Simulation summary

RbSrSnNbO6 (F-43m) by r2SCAN meta-GGA → volume of the unit cell 532.8 Å³, number of atoms in the cell 40, volume per atom 13.32 Å³
MnP-type palladium monosilicide (Pnma, No. 62) by MS0 → volume of the unit cell (Z = 4) 116.3 Å³
CdZnSn2O6 (R3) by SevenNet-0 (machine-learned potential) → volume of the unit cell (hexagonal axes) 381.7 Å³, number of atoms in the cell 30, volume per atom 12.72 Å³
Ca3 Fe1 N3 (P6_3/m, No. 176) by DFT (PBEsol) → volume of the unit cell 215.7 Å³, number of formula units Z 2
BaLa4O6 (C2/m) by r2SCAN meta-GGA → volume of the unit cell (Z = 4) 788.9 Å³
alpha-ZrNI (Pmmn) by r2SCAN+rVV10 → volume of the unit cell (6 atoms) 145.6 Å³
Ga2 N3 Y1 (Immm, No. 71) by DFT (PBE) → volume of the unit cell (12 atoms) 139.1 Å³
Br3 Ca3 P1 (Pm-3m, No. 221) by mBEEF → volume of the unit cell 208.0 Å³, number of atoms in the cell 7
Hf3 N1 Zr3 (R3, No. 146) by r2SCAN meta-GGA → volume of the unit cell (hexagonal axes, 21 atoms) 421.9 Å³
Mg1 N1 O1 Sc1 (Pbcm, No. 57) by r2SCAN meta-GGA → volume of the unit cell (Z = 4) 197.3 Å³
SrHfO3 (Cmcm) by DFT (PBE) → volume of the unit cell (40 atoms) 559.5 Å³, volume per atom 13.99 Å³
Ge1 O4 Si1 (P2_1, No. 4) by SevenNet-0 (machine-learned potential) → volume of the unit cell 185.9 Å³, number of formula units Z 2, volume per atom 15.49 Å³